Simulation summary

[r2SCAN] Hg3ZnLa2Mg4 (Amm2, No. 38) (remark: doubtful: the cell and its end members may not have kept one structure): mixing enthalpy with respect to I4/mmm Mg2LaZn2 and I4/mmm Mg2LaHg2 = -1.205 meV/atom